DFT results

1. Tl6WO12 (space group R-3, no. 148): r²SCAN mean atomic volume 13.6 Å^3/atom